Simulation summary

Crystal  Space group  System  Method  Remark  Result
PdCoO2 (0001) on MoSe2 (0001)  -  -  r2SCAN+rVV10  -  d_min (film–substrate) 2.38 Å; interface dipole barrier -0.11 eV
Sc2InS4  Fd-3m  -  DFT (r2SCAN)  -  average phonon frequency of the Sc atoms 193 cm^-1; average phonon frequency of the In atoms 115 cm^-1; average phonon frequency of the S atoms 228 cm^-1
SrPdAu4  F-43m  -  DFT (r2SCAN)  -  reflectance at 450 nm 49 %; reflectance at 550 nm 54 %; reflectance at 633 nm 66 %; reflectance at 650 nm 68 %
KYZnSe3  Cmcm  -  r2SCAN+rVV10  -  E_f -1.63 eV per atom
KMnInBr4  P2_1/m  -  r2SCAN+U+rVV10  -  CBM effective mass 0.97 mₑ
Ti2CBr2  R-3m  -  r2SCAN+rVV10  -  ρ 5.16 g cm⁻³; energy above the lowest-energy combination of other phases -33 meV/atom; E_coh 5.38 eV per atom; total DOS at the Fermi energy 0.24 per eV per atom
LaNi2P2  I4/mmm  -  DFT (r2SCAN)  -  compression modulus 102 GPa
AgCu2GaS4  Pmn2_1  under uniaxial strain of -1% in the [001] direction  DFT-PBEsol  -  volume 18.7 Å³ per atom
RuIrCo6  Pmm2  -  DFT-PBEsol  -  net spin moment 1.04 μB per atom
Mg2HgZnS4  I-42m  vacancy on the Hg sublattice  r2SCAN with HSE06 band edges  -  zero-phonon transition energy for electron capture by the q = -1 defect 1.17 eV; Franck–Condon relaxation energy on electron trapping by the -1 charge state 0.54 eV; average phonon energy ⟨ħω⟩ for electron trapping at a defect of charge -1 31 meV; lower bound to the Huang-Rhys S factor for electron capture at a centre in charge state -1 17.2; classical NMP barrier (e⁻ capture, initial charge state -1) 0.19 eV; peak emission energy Eem for electron capture at charge -1 (if radiative) 0.63 eV
P4/mmm TiAl(001) on R3m GeTe(11-20)  -  -  r2SCAN+rVV10  this method failed a lab check: work of separation  work of separation 3.13 J/m2
NaCuZr2F11  P-1  -  r2SCAN+U  -  average Bader charge of Na 0.92 e; average Bader charge of Cu 1.50 e; average Bader charge of Zr 2.90 e; average Bader charge of F -0.75 e
CsSbH2Cl8  P-1  H self-interstitial, atomic chemical potentials pinned by the products of host decomposition  r2SCAN+rVV10 with HSE06 band edges  -  E_form at the VBM (q = +1) -1.39 eV; E_form at the VBM (q = 0) 0.76 eV; E_form at the VBM (q = -1) 3.46 eV
HfRh2Al5  Cm  -  DFT (r2SCAN)  -  E_f -0.54 eV per atom
WNi5Rh2  C2/m  -  DFT (r2SCAN)  -  largest local spin moment inside an integration sphere 0.79 μ_B
AuBrF6  P21  -  r2SCAN+rVV10  -  E(VB) − E(VB−1) 0.14 eV